Computed values

DFT-LDA predicts that ordered CdSe0.25Te0.75 (space group Amm2, orthorhombic) has a heat of formation of -0.40 eV atom⁻¹.

r2SCAN meta-GGA gives Ir11Zn6B5 (space group Pmm2) a heat of formation of -0.31 eV atom⁻¹.

r2SCAN meta-GGA gives a random solid solution of CuScxGa1−xO2 (x = 0.367) (space group R-3m, rhombohedral) a heat of formation of -1.88 eV atom⁻¹.

r2SCAN meta-GGA gives Cd4Ti8N7 (space group R-3m, rhombohedral) a heat of formation of -1.46 eV atom⁻¹.

DFT (PBEsol) predicts that YScZn4 (space group C2/m, monoclinic) has a heat of formation of -0.23 eV atom⁻¹.

DFT-LDA gives PdNiCuIn (space group Pmmm, orthorhombic) a heat of formation of -0.23 eV atom⁻¹.

HSE06 hybrid DFT gives Ir2(SO4)3 (space group Ia-3d) a heat of formation of -1.01 eV atom⁻¹.

DFT (PBEsol) gives Ge2SO3 (space group P21, monoclinic) a heat of formation of -1.28 eV atom⁻¹.

DFT (PBEsol) predicts that SrRhNiBiSb (space group Pma2, orthorhombic) (superlattice with 2/2 periodicity) has a heat of formation of -0.52 eV atom⁻¹.

r2SCAN meta-GGA gives UNi2Si2 (space group I4/mmm, tetragonal) a heat of formation of -0.70 eV atom⁻¹.

MACE-MPA-0 (machine-learned potential) predicts that MgAlAsO (space group Pca21, orthorhombic) has a heat of formation of -1.50 eV atom⁻¹.

DFT (PBEsol) gives V3Cu5 (space group Amm2, orthorhombic) (remark: doubtful) a heat of formation of 0.17 eV atom⁻¹.

r2SCAN meta-GGA predicts that YAu4Ag2 (space group I4/mmm) has a heat of formation of -0.42 eV atom⁻¹.

MACE-MPA-0+D3(BJ) (machine-learned potential) gives ordered In2Si1.5Ge0.5O7 (space group P1, triclinic) a heat of formation of -2.31 eV atom⁻¹.

r2SCAN meta-GGA predicts that Y2AuAl (space group Amm2, orthorhombic) has a heat of formation of -0.69 eV atom⁻¹.

HSE06 hybrid DFT gives ordered RhIn0.2Al0.8 (space group P4/mmm, tetragonal) (remark: doubtful: it includes the strain energy of another functional's geometry) a heat of formation of -1.22 eV atom⁻¹.

r2SCAN meta-GGA predicts that silver oxalate (space group P21/c, monoclinic) has a heat of formation of -0.84 eV atom⁻¹. As measured, it has a formation enthalpy of -669 kJ/mol for Ag2C2O4.

r2SCAN meta-GGA predicts that Li2MgRh2O6 (space group C2/m, monoclinic) has a heat of formation of -1.60 eV atom⁻¹.

r2SCAN meta-GGA gives Li3Mg2Si5 (space group P4/mmm, tetragonal) a heat of formation of 0.00 eV atom⁻¹.

r2SCAN meta-GGA gives Cr2Pt5Al (space group Pbam, orthorhombic) a heat of formation of -0.59 eV atom⁻¹.

r2SCAN meta-GGA gives Hf3Zr3FeSb2 (space group P-62m, hexagonal) a heat of formation of -0.52 eV atom⁻¹.

r2SCAN meta-GGA gives RbPdF4 (space group C2/c, monoclinic) a heat of formation of -2.08 eV atom⁻¹.

BEEF-vdW predicts that thallium(I) telluride (space group C2/c, monoclinic) has a heat of formation of -0.33 eV atom⁻¹. Experiment gives Tl2Te (C2/c) a formation enthalpy of -92 kJ/mol (298 K).

SCAN+rVV10 gives LaHI2 (space group P63/mmc, hexagonal) (remark: doubtful: it includes the strain energy of another functional's geometry) a heat of formation of -1.67 eV atom⁻¹.